Crystal	Symmetry	Method	Result
Li4Gd3Pb4	Immm	DFT-r2SCAN	closest Li–Li contact distance 2.76 angstrom; dNN(Li–Pb) 2.77 angstrom; dNN(Gd–Pb) 3.17 angstrom; dNN(Li–Gd) 3.32 angstrom
TaPd6Cu	P4/mmm	DFT-r2SCAN	closest Pd–Pd contact distance 2.73 angstrom; dNN(Ta–Pd) 2.73 angstrom; dNN(Pd–Cu) 2.76 angstrom
ScZnSi	Pnma	DFT-r2SCAN	dNN(Zn–Si) 2.44 angstrom; dNN(Sc–Si) 2.80 angstrom
La2ZnIn3	Pmm2	DFT-r2SCAN	dNN(Zn–In) 2.71 angstrom; closest In–In contact distance 2.87 angstrom; dNN(La–In) 3.34 angstrom; dNN(La–Zn) 3.39 angstrom
orthorhombic Cu4SnS4	-	DFT-r2SCAN	dNN(Cu–S) 2.25 angstrom; dNN(Sn–S) 2.46 angstrom
LaAuSi2	Cmcm	DFT-r2SCAN	closest Si–Si contact distance 2.36 angstrom; dNN(Au–Si) 2.55 angstrom; dNN(La–Si) 3.17 angstrom
Sr4PaNp3N8	R-3m	DFT-r2SCAN	dNN(Pa–N) 2.36 angstrom; dNN(Np–N) 2.39 angstrom; dNN(Sr–N) 2.70 angstrom
SrPdIO6	C2	DFT-r2SCAN	dNN(I–O) 1.85 angstrom; dNN(Pd–O) 2.01 angstrom; dNN(Sr–O) 2.52 angstrom
KZn2Cl5	P2_1/m	r2SCAN+rVV10	dNN(Zn–Cl) 2.19 angstrom; dNN(K–Cl) 3.17 angstrom
NbNiAuAl	P4mm	DFT-r2SCAN	dNN(Ni–Al) 2.43 angstrom; dNN(Nb–Ni) 2.70 angstrom; dNN(Au–Al) 2.74 angstrom
Fe7B3	P6_3mc	DFT-r2SCAN	dNN(Fe–B) 2.05 angstrom
C15H13NO	Cc	r2SCAN+rVV10	dNN(H–N) 1.02 angstrom; dNN(C–H) 1.08 angstrom; dNN(C–O) 1.23 angstrom; closest C–C contact distance 1.38 angstrom
CsNaHgCl4	P2_1/m	r2SCAN+rVV10	dNN(Hg–Cl) 2.42 angstrom; dNN(Na–Cl) 2.73 angstrom; dNN(Cs–Cl) 3.43 angstrom
Ag4Zn5Al2	P2/m	DFT-r2SCAN	closest Zn–Zn contact distance 2.54 angstrom; dNN(Zn–Al) 2.62 angstrom; dNN(Ag–Al) 2.72 angstrom; dNN(Ag–Zn) 2.78 angstrom
Tl3CrSe4	I-43m	r2SCAN+rVV10	dNN(Cr–Se) 2.27 angstrom; dNN(Tl–Se) 3.13 angstrom
Ba2RhN	P4/mmm	r2SCAN+rVV10	dNN(Rh–N) 1.90 angstrom; dNN(Ba–N) 2.83 angstrom